Simulation summary

crystal & space group & method & result \\
\hline
Li₃TlCl₆ & R3 & r2SCAN+rVV10 & minimum optical vibrational frequency 79 1/cm; highest zone-centre phonon wavenumber with the longitudinal-optical (LO) correction 357 1/cm; total bandwidth of hyperbolic dispersion 99 1/cm; lowest IR-active phonon frequency 79 1/cm \\
LiCa₂AlSi₂ & Pmc2₁ & r2SCAN meta-GGA & ρ 2.26 g/cm3; energy above the convex hull of competing phases -46 meV/atom; E_coh 3.63 eV/atom; electronic density of states at the Fermi level N(E_F) 0.06 per eV per atom \\